Computed values

At the r²SCAN+rVV10 level, Ca6 N1 P3 in R$\bar{3}$, rhombohedral (600 K) shows a median free path (heat carriers) of 21 nm, a median speed (heat carriers) of 2.9 km/s and a median lifetime (heat carriers) of 7.2 ps. At the r2SCAN level, Au1 K2 O4 P1 in P2$_1$/m, monoclinic (300 K) shows a median free path (heat carriers) of 14 nm and a median speed (heat carriers) of 1.8 km/s.